| Crystal | Space group | Functional | Remark | Highest zone-center phonon frequency [cm⁻¹] |
|---|---|---|---|---|
| Lu4Ti3O12 | R-3 | SevenNet-0+D3(BJ) (machine-learned potential) | without LO-TO splitting | 750 |